compound & space group & theory & remark & result \\
\hline
Ca4GdO10B3 & Cm & r2SCAN & - & cell volume (36 atoms) 450.0 Å³ \\
PbSn3O8 & Pm & SevenNet-0 (machine-learned potential) & - & cell volume 151.3 Å³; number of formula units Z 1; volume per atom 12.61 Å³ \\
Pb4SSe2Te & Cmmm & GFN1-xTB (tight binding) & - & cell volume (16 atoms) 418.3 Å³ \\
NbHfSi2As2 & P4mm & PBEsol & - & cell volume 99.10 Å³; number of formula units Z 1; volume per atom 16.52 Å³ \\
Li3SbO4 & C2/m & r2SCAN & - & cell volume 297.0 Å³; number of formula units Z 4 \\
SnTa2S4Se2 & P3m1 & rev-vdW-DF2 & - & cell volume (9 atoms) 193.7 Å³ \\
Co4Ga3Al & R-3m & r2SCAN & - & cell volume (hexagonal axes) 274.4 Å³; number of formula units Z 3 \\
Al3GaInSb5 & Imm2 & PET-OMAD-S (machine-learned potential) & - & cell volume 600.8 Å³; number of atoms in the cell 20 \\
SrCl2 & P63/mmc & SevenNet-l3i5 (machine-learned potential) & - & cell volume (6 atoms) 156.3 Å³ \\
ZnHg3CdSe5 & Imm2 & r²SCAN+SOC & - & cell volume 554.9 Å³; number of formula units Z 2 \\
WNbTaC3 & Fmm2 & r2SCAN & - & cell volume (Z = 4) 261.7 Å³ \\
wurtzite MgSe & - & r2SCAN & - & cell volume (Z = 2) 104.8 Å³ \\
Sc2CsRbSe4 & P-6m2 & PBEsol & - & cell volume 218.9 Å³; number of formula units Z 1 \\
TiAl2BaO6 & P4/mmm & PBEsol & - & cell volume (10 atoms) 102.1 Å³ \\
WTaSeTe3 & Pm & PBE+D3(BJ) & - & cell volume (Z = 2) 285.6 Å³ \\
BiAl2AsTe4 & P2/m & LDA & - & cell volume (8 atoms) 209.4 Å³ \\
NbMoS3Se & P3m1 & optB88-vdW & - & cell volume (Z = 2) 236.1 Å³; volume per atom 19.68 Å³ \\
In3Ag8Ba3 & C2/m & r2SCAN & - & cell volume (28 atoms) 725.8 Å³ \\
Ni4ZrHf2As4 & I-42m & HSE06 & - & cell volume (22 atoms) 377.1 Å³ \\
CdZn5S4Te2 & Cm & HSE06 & - & cell volume (Z = 2) 564.7 Å³ \\
NbZr2Se6 & C2/m & r²SCAN+D3(BJ) & - & cell volume (18 atoms) 445.9 Å³; volume per atom 24.77 Å³ \\
Ni2CoPtSi4 & Pm & PBEsol & - & cell volume (Z = 1) 99.90 Å³ \\
Zn2PtTa & P4mm & LDA & - & cell volume 57.67 Å³; number of formula units Z 1 \\
V3Ba5O13 & P63/m & r²SCAN+U & - & cell volume 753.1 Å³; number of formula units Z 2 \\
TmNiGe & Pnma & PBE & - & cell volume (Z = 4) 206.4 Å³ \\
SrMg2PtPb & I4mm & MACE-MPA-0 (machine-learned potential) & doubtful: it relaxed to a cell whose proportions differ from the given one's by over 8% & cell volume (Z = 2) 259.5 Å³ \\
TiZr2S6 & C2/m & LDA & - & cell volume (18 atoms) 352.9 Å³ \\
AuRb & P42/nmc & r2SCAN & - & cell volume 581.8 Å³; number of atoms in the cell 16 \\
Cs3CuS2 & R-3c & r²SCAN+rVV10 & - & cell volume (hexagonal axes, 36 atoms) 1365 Å³ \\
CaBa2S3 & P-3m1 & r2SCAN & - & cell volume (6 atoms) 177.6 Å³ \\
K2CAs2 & C2/m & HSE06 & - & cell volume 321.9 Å³; number of atoms in the cell 10 \\
ZrAuIn & F-43m & r2SCAN & - & cell volume 270.5 Å³; number of formula units Z 4; volume per atom 22.54 Å³ \\